DFT results

Formula  Symmetry  System  Method  Result
rock-salt CsF  -  (110) facet, CsF termination above CsF, from the bulk band edges  r2SCAN meta-GGA  conduction band minimum below the vacuum level -0.3 eV
BaB4O7  No. 62  -  r2SCAN meta-GGA  ΔE_f -2.8 eV/atom
CaY3Ga2  Pmc21  -  r2SCAN meta-GGA  EFG tensor eigenvalue V_zz for Ca 0.40 ×10²¹ V/m²; EFG asymmetry (Ca) 0.67; magnitude of C_Q(Ca) 0.398 MHz; Ca NQR frequency ν_NQR (highest line) 0.081 MHz
SrMg4Zn  Pmma  -  r2SCAN meta-GGA  ε″ (interband, 0.5 eV) 52; ε″ (interband, 0.75 eV) 36; ε″ (interband, 1 eV) 39; ε″ (interband, 1.25 eV) 42; ε″ (interband, 1.5 eV) 38; ε″ (interband, 2 eV) 20